hexagonal palladium silicide was studied in GGA-PBEsol, where its unit cell volume equals 124.8 Å³, its number of formula units Z equals 3 and its volume per atom equals 13.87 Å³.
TlMgFe2Cl8 (P-1) was studied in r2SCAN+U+rVV10, where its unit cell volume equals 295.1 Å³ and its number of formula units Z equals 1.
PdRu2O4 (No. 46) was studied in r²SCAN, where its unit cell volume (Z = 4) equals 317.2 Å³.
BiSb3S6 (No. 8) was studied in PBE+D3, where its unit cell volume equals 499.2 Å³ and its number of formula units Z equals 2.
BiSb3As4Se4 (No. 8) was studied in PET-MAD-S 1.6+D3(BJ) (machine-learned potential), where its unit cell volume (24 atoms) equals 633.4 Å³ and its volume per atom equals 26.39 Å³.
Within GGA-PBEsol, Ni2B (P-62m) is found to have a unit cell volume (Z = 3) of 77.83 Å³.
Within PBEsol+D3(BJ), ZnIn2GeO6 (No. 187) is found to have a unit cell volume of 118.3 Å³, a number of atoms in the cell of 10 and a volume per atom of 11.83 Å³.
SnCl3 (No. 5) was studied in r²SCAN, where its unit cell volume (Z = 4) equals 500.2 Å³.
Na2HgBr4 (Cmmm) was studied in GGA-PBEsol, where its unit cell volume equals 410.8 Å³ and its number of atoms in the cell equals 14.
BeMg3SeTeS2 (Cm) was studied in r²SCAN, where its unit cell volume (Z = 2) equals 379.0 Å³.
AgSbSeS2 (No. 8) was studied in AM05, where its unit cell volume (Z = 4) equals 511.2 Å³.
Within GGA-PBEsol, RuCoNiGe6 (No. 44) is found to have a unit cell volume of 277.7 Å³ and a number of formula units Z of 2.
Within MACE-MPA-0 (machine-learned potential), Ge3SnSi2N8 (No. 5) is found to have a unit cell volume (28 atoms) of 328.1 Å³.
Within r²SCAN, BaIn (Cmcm) is found to have a unit cell volume (16 atoms) of 583.8 Å³.
URe2 (No. 63) was studied in PET-OMat-S (machine-learned potential), where its unit cell volume equals 435.9 Å³ and its number of atoms in the cell equals 24.
Pt3Ag2 (C2/m) was studied in EAM (force field), where its unit cell volume equals 151.4 Å³, its number of formula units Z equals 2 and its volume per atom equals 15.14 Å³.